First-principles data

We ran HSE06+D3(BJ) on HfS3 (P21/m) and found that its hole effective mass m_h* harmonically averaged over directions is 0.629 m_0.

We ran PBEsol on SrAg2Se2 (C2/c) (remark: doubtful: it relaxed to a cell whose proportions differ from the given one's by over 8%) and found that its hole effective mass m_h* harmonically averaged over directions is 0.599 m_0.

When Na2HgTe2 (I4/mmm) is calculated with r²SCAN (remark: doubtful), the hole effective mass m_h* harmonically averaged over directions is 0.775 m_0.

We ran r²SCAN on La2AlInO6 (R-3) (remark: doubtful) and found that its hole effective mass m_h* harmonically averaged over directions is 1.557 m_0.

When Li2KICl2 (I-42m) is calculated with LDA, the hole effective mass m_h* harmonically averaged over directions is 1.706 m_0.

We ran optB86b-vdW on Ti3Si4C7 (R3m) and found that its hole effective mass m_h* harmonically averaged over directions is 0.785 m_0.

When BSiAsN4 (R3) is calculated with r²SCAN, the hole effective mass m_h* harmonically averaged over directions is 1.309 m_0.

We ran OFR2 on MgCu2SiTe4 (I-42m) and found that its hole effective mass m_h* harmonically averaged over directions is 0.241 m_0.

When Ga2AlP2Sb (Imm2) is calculated with BEEF-vdW (remark: doubtful), the hole effective mass m_h* harmonically averaged over directions is 0.168 m_0.

We ran rev-vdW-DF2 on BaCaB4F16 (C2/m) (remark: doubtful) and found that its hole effective mass m_h* harmonically averaged over directions is 5.794 m_0.

When C6H4BrNO (P2_1) is calculated with rVV10 (remark: doubtful: it relaxed to a cell whose proportions differ from the given one's by over 8%), the hole effective mass m_h* harmonically averaged over directions is 2.781 m_0.

We ran HSE06 on ZnCdH4F8 (F222) (remark: doubtful: two programs disagree under PBEsol) and found that its hole effective mass m_h* harmonically averaged over directions is 2.169 m_0.